{"compound": "LaFe4Sb12", "space_group": "Im-3", "system": "(110) surface, ending in half a plane of Sb over Fe2Sb2", "method": "r²SCAN", "work function Φ [eV]": 4.59}
{"compound": "(0 4 1) SmNiB4 surface", "space_group": "Pbam, no. 55", "system": "nonmagnetic calculation", "method": "r²SCAN", "work function Φ [eV]": 3.67}
{"compound": "W3N", "space_group": "R-3c", "system": "(11-23) surface", "method": "r²SCAN", "work function Φ [eV]": 4.68}
{"compound": "YFeB2", "space_group": "Pnma", "system": "(011) surface", "method": "r²SCAN", "work function Φ [eV]": 2.24}
{"compound": "(1 1 0) Pt5Al surface", "space_group": "P4/mmm, no. 123", "system": "slab thickness = 3.9 Å", "method": "PBEsol", "work function Φ [eV]": 5.48}
{"compound": "(0 0 1) Mn6Co5Pt surface", "space_group": "Immm, no. 71", "system": "slab thickness = 6.1 Å", "method": "PBEsol", "work function Φ [eV]": 4.70}
{"compound": "Pd3S", "space_group": "Cmcm", "system": "(100) surface, 7.3 Å film", "method": "r²SCAN", "work function Φ [eV]": 4.14}
{"compound": "(0 0 1) Sc4AsS3 surface", "space_group": "I4/mmm, no. 139", "system": "terminated by Sc2S2 over Sc2AsS", "method": "r²SCAN", "work function Φ [eV]": 2.63}
{"compound": "YCoSi2", "space_group": "Cmcm", "system": "(100) surface, no spin", "method": "r²SCAN", "work function Φ [eV]": 4.20}
{"compound": "(1 1 0) Ti2IrO6 surface", "space_group": "P42/mnm, no. 136", "method": "r²SCAN", "work function Φ [eV]": 6.20}
{"compound": "(0 0 1) Sc2Ni6Ge surface", "space_group": "C2/m, no. 12", "system": "nonmagnetic calculation", "method": "r²SCAN", "work function Φ [eV]": 4.07}
{"compound": "MgZrCu4", "space_group": "F-43m", "system": "(110) surface", "method": "r²SCAN", "work function Φ [eV]": 4.28}
{"compound": "(1 1 0) CsCrN2 surface", "space_group": "Fd-3m, no. 227", "method": "r²SCAN", "work function Φ [eV]": 1.57}
{"compound": "(0001) SnTa3S6 surface", "space_group": "P63/mcm, no. 193", "system": "terminated by a half-occupied layer of Sn over 3 S", "method": "r²SCAN", "work function Φ [eV]": 4.21}
{"compound": "(0 0 1) Sc2Nb3Si3 surface", "space_group": "Cmcm, no. 63", "method": "r²SCAN", "work function Φ [eV]": 3.44}
{"compound": "HfMoP", "space_group": "P-62m", "system": "(11-20) surface, ending in Mo over 2 Hf", "method": "r²SCAN", "work function Φ [eV]": 4.06}
{"compound": "(10-11) CaLa2C surface", "space_group": "P-3m1, no. 164", "system": "terminated by La over C", "method": "r²SCAN", "work function Φ [eV]": 2.35}
{"compound": "(1 1 2) stannite Cu2HgGeTe4 surface", "space_group": "I-42m, no. 121", "system": "terminated by 2 Te over Te", "method": "r2SCAN+rVV10", "work function Φ [eV]": 5.63}
{"compound": "(10-10) SrAu6Si surface", "space_group": "R-3m, no. 166", "system": "slab thickness = 7.7 Å", "method": "vdW-DF2", "work function Φ [eV]": 4.30}
{"compound": "(11-20) BaInGe surface", "space_group": "P3m1, no. 156", "system": "slab thickness = 11.4 Å", "method": "HSE06", "remark": "doubtful", "work function Φ [eV]": 3.48}
{"compound": "(1 0 0) TaWTe4 surface", "space_group": "Cm, no. 8", "system": "terminated by Te over Te and W", "method": "r2SCAN+rVV10", "work function Φ [eV]": 5.01}
{"compound": "(2 1 1) Sr3Ir4In4 surface", "space_group": "I-43m, no. 217", "system": "terminated by 2 In over Ir", "method": "r²SCAN", "work function Φ [eV]": 3.15}
{"compound": "La2W2Si2C", "space_group": "C2/m", "system": "(100) surface, ending in half a plane of La over Si", "method": "r²SCAN", "work function Φ [eV]": 3.63}
{"compound": "RhPtAl2", "space_group": "Fm-3m", "system": "(331) surface", "method": "PBEsol", "work function Φ [eV]": 4.77}